Simulation summary

crystal, space group, case, functional, remark, result
double perovskite Sr2NdTaO6, -, V(Sr), r2SCAN with HSE06 band edges, 4f levels left out, (−/2−) defect level above the top of the valence band 1.28 eV; (−/2−) defect level below the bottom of the conduction band 3.99 eV
monoclinic ZrO2, -, F(O)-La(Zr) complex, PBE0, the host may rearrange around F_O–La_Zr(+2), (2+/+) defect level above the top of the valence band 0.68 eV
hexagonal BN, -, Be(B)-V(B) complex, PBE0, Be_B–v_B(-3) may not be converged; Be_B–v_B(-4) may not be converged; Be_B–v_B can rearrange into a lower defect, (3−/4−) defect level above the top of the valence band 5.56 eV
Sr2ZnS3, No. 62, Fe(Zn), DFT-HSE06, -, (+/0) defect level above the top of the valence band 1.05 eV; (+/0) defect level below the bottom of the conduction band 2.33 eV; (0/−) defect level above the top of the valence band 2.98 eV; (0/−) defect level below the bottom of the conduction band 0.40 eV
BaGa2Ge2O8, No. 14, "Al(Ge), 4e site (0.06, 0.08, 0.74)", r2SCAN with HSE06 band edges, further charges may be stable, (0/−) defect level above the top of the valence band 2.13 eV; (0/−) defect level below the bottom of the conduction band 3.19 eV
C19H20O, No. 36, V(O), r2SCAN+rVV10 with HSE06 band edges, -, (+/0) defect level above the top of the valence band 1.32 eV; (+/0) defect level below the bottom of the conduction band 3.06 eV; (0/−) defect level above the top of the valence band 3.61 eV; (0/−) defect level below the bottom of the conduction band 0.77 eV